Simulation summary

UGeCl6 (space group R-3); r²SCAN+U shifted to the HSE06 gap; calculated energy difference ΔE (absorption onset minus band gap): 0.35 eV; direct absorption edge (α = 10 μm⁻¹): 3.73 eV; coefficient of direct absorption for 589 nm light: 0.00 per μm; ideal solar cell efficiency for a 0.5 μm thick absorber with direct absorption only: 6.0 %
BaCrSe3 (space group Pm-3m); r²SCAN+SOC (remark: not the ground state); net magnetic moment μ: 0.57 μ_B/atom